Calculated properties

BaNi2Sn2 [P4/nmm] by r²SCAN → electron occupation of the 5p subshell per tin atom 3.2, tin 5p band centre (filled states only, Fermi level at zero) -2.57 eV
PtNiSi [Pnma, #62] by r²SCAN → unscreened free-carrier plasma energy ħω_p 5.65 eV, minimum Drude plasma frequency over polarization directions 4.61 eV, energy of the lowest-lying plasmon 21.34 eV, −Re(ε)/Im(ε) at a wavelength of 633 nm 0.57, solar absorptance α_s (opaque) 34 %, visible light transmittance of a 10 nm film 31 %
In2Al4As5Sb [P3m1], -0.5% biaxial strain in the (0001) plane by r2SCAN0 → theoretical band-gap energy 2.1 eV
ZnMg2As2 [P3m1, #156] by PBEsol → theoretical minimum vertical band gap 0.614 eV
Ga2Te3 [Cc, #9], carriers: holes, level: amset, length: 16, thickness: 5, oxide: 1, gates: 2, supply: 0.7, off: -8 by r²SCAN → inverse subthreshold slope of the p-channel FET 71 mV per decade, PMOS DIBL 63 mV/V, hole mobility along the channel 290 cm²/(V s), Fröhlich scattering rate of holes in the channel 36.3 per ps
paracelsian (Al2BaSi2O8), conduction electrons by HSE06 + spin-orbit coupling → thermoelectric power (TEP) at 300 K with doping of 1e+18 per cubic centimetre -396 μV K⁻¹, thermoelectric power (TEP) at 300 K with doping of 1e+19 per cubic centimetre -206 μV K⁻¹, thermoelectric power (TEP) at 300 K with doping of 1e+20 per cubic centimetre -64 μV K⁻¹
Sr3Sn4Sb [Cmc21], (111) surface by r2SCAN+rVV10 → surface energy γ 0.6 J m⁻²
NiSnCl6 [P-31c] by r2SCAN+U+rVV10 → electron effective mass 2.00 m₀
CrMnFe2 [Immm] by r²SCAN → density of states at the Fermi level 0.39 per eV per atom
Mn2(CO3)3 [P-1] by r2SCAN+U → energy above hull (E_hull) 62 meV/atom, D_calc 2.47 g/cm³
In3Cs2 [I4/mmm, #139] by r2SCAN + spin-orbit coupling (remark: The undoped crystal's own electrons and holes change the coefficient by 10 μV/K or more up to 10²⁰ per cm³ at 300 K, up to 10²⁰ at 600 K and up to 10²⁰ at 900 K, and the second set's often at heavier doping and lower temperature too. Those values, of which some even have their sign reversed, hang on the overlap, and on giving electrons and holes the same relaxation time. r2SCAN can close a real gap. HSE06 gives these bands a gap of 0.16 eV) → intrinsic thermopower at 300 K -84 μV K⁻¹, intrinsic thermopower at 600 K -77 μV K⁻¹, intrinsic thermopower at 900 K -75 μV K⁻¹
In2Al4P3Sb3 [P3m1], -1% biaxial strain in the (11-20) plane by MACE-MPA-0 (machine-learned potential) → E_strain 1.807 meV/atom, half-trace of the in-plane stress tensor (compression negative) -1.098 GPa
Al2Ti [P6/mmm, #191] by r²SCAN → E_form -0.3 eV/atom
Na4BrF3 [Pm-3m, #221] by SCAN+rVV10 → E_form -2.5 eV/atom
Hf2Al2Ca2O9 [Pbcn, #60], silicon atom occupying an aluminum lattice site by r2SCAN with HSE06 band edges → unpaired electron number in the q = +1 state 0.00, unpaired electron number in the q = 0 state 1, unpaired electron number in the q = -1 state 0.00
TeOF2 [P21, #4], (1 0 -1)-oriented surface, top layer F, then F, 2 Te and O, from the bulk band edges by HSE06 → surface electron affinity 2.9 eV
MgBi2Te4 [R-3m, #166] by r2SCAN + spin-orbit coupling (remark: The undoped crystal's own electrons and holes change the coefficient by 10 μV/K or more up to 10¹⁸ per cm³ at 300 K, up to 10¹⁹ at 600 K and up to 10²⁰ at 900 K, and the second set's often at heavier doping and lower temperature too. Those values, of which some even have their sign reversed, hang on the gap, and on giving electrons and holes the same relaxation time. r2SCAN usually makes a gap too narrow. HSE06 gives these bands a gap of 0.16 eV) → σ/τ at zero doping and T = 300 K 0.099 ×10¹⁸ per Ω m s, σ/τ at zero doping and T = 600 K 0.63 ×10¹⁸ per Ω m s, σ/τ at zero doping and T = 900 K 1.5 ×10¹⁸ per Ω m s
Cs2Li3GaO4 [Ibam] by r²SCAN (remark: without LO-TO splitting) → maximum zone-center phonon frequency (no LO-TO splitting) 635 1/cm
Fe4Al3 [I4/mmm], +3% uniaxial strain along [001] by r²SCAN → volume per atom 13 Å3/atom
UPbCl6 [P-31c, #163] by HSE06 → theoretical band-gap energy 3.0 eV
MnRb2SbF6 [I4/mmm, #139] by r2SCAN+U → Mn-projected spin moment magnitude from a calculation with spin-orbit coupling 4.14 Bohr magnetons, Sb-projected spin moment magnitude from a calculation with spin-orbit coupling 0.16 Bohr magnetons
ordered KBr0.625Cl0.375 [R-3m, #166] by r2SCAN+rVV10 → volume per atom 33 Å3/atom
SrBaAs3 [Cmmm, #65] by r2SCAN+rVV10 → real relative permittivity (n² − k²) at 633 nm 4.4, ε_2 at 633 nm 3.9
B1 RbF by AM05 → rigidity modulus μ of the isotropic aggregate 13.7 GPa, effective isotropic Young modulus Y 34.5 GPa, polycrystalline Poisson's ratio ν 0.260, C11 48.0 GPa, C12 11.8 GPa, C13 11.8 GPa [observed: shear modulus 12.84 GPa (rock salt, 295 K, Hill average of single-crystal constants, ultrasonic pulse), Young's modulus 33.35 GPa (NaCl structure, polycrystal, 298 K, Voigt-Reuss-Hill average of single-crystal constants, from single-crystal elastic constants), Poisson's ratio 0.299 (NaCl structure, polycrystal, 298 K, Voigt-Reuss-Hill average of single-crystal constants, from single-crystal elastic constants), C11 55.3 GPa (295 K), C12 14 GPa (NaCl type, single crystal, 298 K)]